BaAu2GeSe4 (I222) was studied in PBE, where its unit-cell volume equals 468.0 Å³ and its number of formula units Z equals 2.
Within r2SCAN+rVV10, AuBe5-type ZrNi5 (F-43m) is found to have a unit-cell volume of 290.8 Å³ and a number of atoms in the cell of 24.
Mn2Hf2ZrS8 (C2) was studied in GAM, where its unit-cell volume (Z = 2) equals 584.6 Å³.
Mg2ZrIn (P4/mmm) was studied in LDA, where its unit-cell volume equals 80.78 Å³, its number of formula units Z equals 1 and its volume per atom equals 20.20 Å³.